DFT results

Task: estimate the DFT-r2SCAN result for the O 1s core level of T′-La2CuO4 (I4/mmm) (reference: IrO2, in space group 136).
Answer: binding energy from the valence band top 527.69 eV, binding energy shift -2.31 eV, initial state part of the shift -3.22 eV and screening part of the shift 0.91 eV

Q: What does vdW-DF2 give for BaZnAuGa2 (Imm2)?
A: The density of states within about 0.2 eV of the Fermi level is 0.537 states/eV per atom.

Q: What does DFT-HSE06 give for the vacancy–F complex (V_O–F_O) in anatase titania?
A: The binding energy (positive if they attract) (Fermi level at the host's own trapped hole's level) is -0.12 eV, the binding energy (positive if they attract) (Fermi level at mid-gap) is -0.12 eV, the binding energy (positive if they attract) (Fermi level at the conduction band's bottom) is -0.12 eV and the binding energy (positive if they attract) (between neutral defects) is -0.12 eV.

Task: estimate the r²SCAN+rVV10 result for ThSnTe3 (#11).
Answer: distance to the next valence band 0.58 eV

Q: What does DFT-r2SCAN give for TiRhIr4 (#65)?
A: The resistivity times mean free path along worst axis is 12.3 ×10⁻¹⁶ Ω m².

Task: estimate the DFT-r2SCAN result for CoNi3Pd4 (#12).
Answer: nearest neighbours (Ni–Pd) 2.59 Å and nearest neighbours (Co–Pd) 2.60 Å

Task: estimate the DFT-r2SCAN result for Y3RhIr2Al2Sn (#38).
Answer: resistivity times mean free path along worst axis 38.0 ×10⁻¹⁶ Ω m²

Task: estimate the DFT-PBEsol result for In2Ga2AlN5 (#160).
Answer: lowest optical phonon at the zone centre (negative if imaginary) 57.75 cm⁻¹

Task: estimate the HISS result for TiCu2Al (#225) (remark: without LO-TO splitting).
Answer: top optical phonon 300 cm⁻¹

Task: estimate the DFT-r2SCAN result for BaAu2GaSi (#129).
Answer: states at the Fermi level 0.46 per eV per atom

Q: What does Boltzmann equation in PET-MAD, on a structure that the potential relaxed and DFT didn't give for YIn5N6 (#157) (temperature: 300, grain: 50)?
A: The share of the lattice thermal conductivity that is tunnelling between modes at 300 K by the Boltzmann equation in a learned potential is 1.00 %, the share of the heat-carrying phonons' scattering that is by four-phonon collisions at 300 K by the Boltzmann equation in a learned potential is 6.0 %, the free path beyond which half of the heat is carried at 300 K by the Boltzmann equation in a learned potential is 110.6 nm, the lattice thermal conductivity along a at 300 K by the Boltzmann equation in a learned potential is 46.75 W/(m K), the lattice thermal conductivity along b at 300 K by the Boltzmann equation in a learned potential is 46.75 W/(m K) and the lattice thermal conductivity along c at 300 K by the Boltzmann equation in a learned potential is 50.01 W/(m K).

Q: What does r²SCAN+rVV10 with HSE06 band edges give for the Bi2Te2Se(0001)/Ga4GeO8(20-1) heterojunction?
A: The valence offset (film less substrate) is 4.18 eV.

Q: What does r²SCAN+U give for vanadium(IV) oxide (VO2) (#12)?
A: The electrons per atom (filled shells, V 3d) is 2.9, the band centre from the valence band top (filled shells, V 3d) is -3.90 eV, the electrons per atom (filled shells, O 2p) is 4.9 and the band centre from the valence band top (filled shells, O 2p) is -4.34 eV.

Task: estimate the DFT-r2SCAN result for Sc4SbTe3 (#139).
Answer: plasma energy 4.0 eV, root mean square Fermi speed 0.53 ×10⁶ m/s, states of both spins at Fermi level 0.56 per eV per atom, electron phonon coupling lambda 0.40, transport electron phonon coupling 0.57 and phonon energy below which half of the transport coupling lies 14 meV

Task: estimate the DFT-r2SCAN result for Ca2RhO3 (#71).
Answer: spin polarisation of current -99 %

Task: estimate the HSE06+SOC result for free carriers (electrons) in TlPt2Se3 (#164).
Answer: Seebeck coefficient at 300 K (doping 1e+18 per cm³) -548 μV/K, Seebeck coefficient at 300 K (doping 1e+19 per cm³) -352 μV/K, Seebeck coefficient at 300 K (doping 1e+20 per cm³) -173 μV/K and Seebeck coefficient at 300 K (doping 1e+21 per cm³) -59 μV/K

Task: estimate the r²SCAN+SOC result for holes in SrZn(SeO4)2 (R-3) (remark: The holes are so heavy that they may hop rather than move in bands, which the calculation assumes).
Answer: highest power factor over relaxation time (300 K) 23 ×10¹⁰ W/(m K² s), highest power factor over relaxation time (600 K) 27 ×10¹⁰ W/(m K² s) and highest power factor over relaxation time (900 K) 27 ×10¹⁰ W/(m K² s)

Q: What does r²SCAN+SOC give for Ca2NiRh (#160)?
A: The orbital moments (spins along c, Ni) is 0.012 μB, the orbital moments (spins along c, Rh) is 0.011 μB, the orbital moments (spins along a, Ni) is 0.017 μB and the orbital moments (spins along a, Rh) is 0.023 μB.

Q: What does DFT-r2SCAN give for NiPd6Au (P4/mmm)?
A: The site moments (Ni) is 1.13 μB.

Q: What does DFT-PBEsol give for the (10-10) surface of MoVC2 (P-3m1) (7.4 Å film)?
A: The surface energy is 2.28 J/m².

Task: estimate the PBEsol on HSE06 bands+SOC result for Sc3GaN4 (#139) (at a pressure of 7.5 GPa).
Answer: electron mobility at 300 K (mean over directions) 383.4 cm²/(V s), electron mobility at 300 K (in the basal plane) 516.3 cm²/(V s), electron mobility at 300 K (along c) 117.5 cm²/(V s), hole mobility at 300 K (mean over directions) 194.2 cm²/(V s), hole mobility at 300 K (in the basal plane) 213.3 cm²/(V s) and hole mobility at 300 K (along c) 156.0 cm²/(V s)

Task: estimate the r²SCAN+rVV10 shifted to the HSE06 gap result for Sr2SeAt2 (P-3m1).
Answer: refractive index at 589 nm (across c) 2.20 and refractive index at 589 nm (along c) 2.21

Task: estimate the evGW0@r²SCAN result for GaAl4N5 (#71) (at a pressure of 6 GPa).
Answer: computed band gap 5.22 eV

Q: What does DFT-r2SCAN give for Ba2PtAuAl4 (#38)?
A: The bulk modulus is 58 GPa.